Compound; Space group; Case; Theory; Frequency at 50% cumulative lattice thermal conductivity for 100 nm grains [cm^-1]; Frequency at 90% cumulative lattice thermal conductivity for 100 nm grains [cm^-1]
nickel metaphosphate (NiP₂O₆); C2/c, monoclinic; temperature: 600 K; r²SCAN+U; 64; 288
MgB₁₂C₂; Imma, orthorhombic; temperature: 600 K; r2SCAN; 285; 617
Sr₂Hf₃S₈; C2/m, monoclinic; temperature: 300 K; r²SCAN+rVV10; 44; 132
BaTb₂ZnO₅; Pnma, orthorhombic; temperature: 600 K; r2SCAN; 56; 234
MgMnSnO₄; Imma, orthorhombic; temperature: 600 K; r²SCAN+U; 82; 250
AuSiAs; C2, monoclinic; temperature: 600 K; r2SCAN; 58; 99
MgBeO₂; Pna2₁, orthorhombic; temperature: 600 K; r2SCAN; 155; 456
LiSrGaN₂; C2/m, monoclinic; temperature: 600 K; r2SCAN; 61; 190